Simulation summary

Compound & Symmetry & Functional & Result \\
\hline
K4ReO4 & C2/m & r²SCAN & dNN(Re–O) 1.89 Å; dNN(K–O) 2.64 Å \\
Ag6Si & P4/mmm & r²SCAN & dNN(Ag–Si) 2.58 Å; shortest Ag–Ag bond length 2.89 Å \\
Mg4Ag3Au & R-3m & r²SCAN & dNN(Mg–Au) 2.81 Å; dNN(Mg–Ag) 2.82 Å \\
La3CSe2 & C2/c & r2SCAN+rVV10 & dNN(La–C) 2.54 Å; dNN(La–Se) 3.02 Å \\
WMnRh2 & I4/mmm & r²SCAN & dNN(Mn–Rh) 2.69 Å; dNN(W–Rh) 2.69 Å \\
Na2V(CO3)(SO4) & P21/m & r2SCAN+U & dNN(C–O) 1.25 Å; dNN(S–O) 1.48 Å; dNN(V–O) 2.09 Å; dNN(Na–O) 2.23 Å \\
Mo2Pd3Pt & Pmm2 & r²SCAN & shortest Pd–Pd bond length 2.70 Å; dNN(Mo–Pd) 2.73 Å; dNN(Pd–Pt) 2.73 Å; dNN(Mo–Pt) 2.75 Å \\
Zr2NiGeSi & C2/m & r²SCAN & dNN(Ni–Si) 2.27 Å; dNN(Ni–Ge) 2.43 Å; dNN(Zr–Ge) 2.73 Å; dNN(Zr–Si) 2.79 Å \\
Ba5Ag2N & Fmmm & r2SCAN+rVV10 & dNN(Ba–N) 2.70 Å; shortest Ag–Ag bond length 3.09 Å \\
Fr3MgH5 & I4/mcm & r2SCAN+rVV10 & dNN(Mg–H) 1.85 Å; dNN(Fr–H) 3.08 Å \\
RbK2PrV2O8 & P-3m1 & r²SCAN & dNN(V–O) 1.65 Å; dNN(Pr–O) 2.37 Å; dNN(K–O) 2.57 Å; dNN(Rb–O) 3.09 Å \\
PbY2NpO8 & Cmmm & r²SCAN & dNN(Np–O) 2.02 Å; dNN(Pb–O) 2.04 Å; dNN(Y–O) 2.24 Å \\
AcGaTiO5 & C2/c & r²SCAN & dNN(Ga–O) 1.84 Å; dNN(Ti–O) 1.90 Å; dNN(Ac–O) 2.52 Å \\
Pt3V2Se8 & Pbam & r²SCAN & dNN(Pt–Se) 2.42 Å; dNN(V–Se) 2.47 Å \\
YMn2Si2 & I4/mmm & r²SCAN & dNN(Mn–Si) 2.38 Å; dNN(Y–Si) 3.01 Å \\
FeCo3 & P63/mmc & r²SCAN & shortest Co–Co bond length 2.46 Å; dNN(Fe–Co) 2.47 Å \\